First-principles data

* rhombohedral Al3MoO6 (R32, no. 155): harmonic phonons (r²SCAN+U, with PBEsol+U's Born charges) lowest optical phonon frequency at Γ from r2SCAN+U (negative if imaginary) 87 cm⁻¹, highest Γ-point phonon frequency without LO-TO splitting (r2SCAN+U) 844 cm⁻¹, wavenumber of the softest cell-doubling mode from r²SCAN+U (negative when imaginary) 47 cm⁻¹, largest imaginary phonon frequency (r2SCAN+U, reported as negative, 0 if none) 0 cm⁻¹, highest lattice vibrational frequency from r2SCAN with a Hubbard U correction 848 cm⁻¹, mean phonon wavenumber at the r²SCAN+U level 464 cm⁻¹